Compound	Space group	System	Functional	Result
InBiBa₂Se₅(100) surface	Cmc2₁, No. 36	top layer InBiBa2Se5, then InBiBa2Se5	r²SCAN+rVV10	out-of-plane displacement of outer barium atoms (positive away from the slab centre) -0.18 angstrom; out-of-plane displacement of outer bismuth atoms (positive away from the slab centre) -0.27 angstrom; out-of-plane displacement of outer indium atoms (positive away from the slab centre) -0.34 angstrom
chalcopyrite copper indium ditelluride(001) surface	-	top layer a half layer of Te, then CuIn	r²SCAN+rVV10	out-of-plane displacement of outer tellurium atoms (positive away from the slab centre) -0.09 angstrom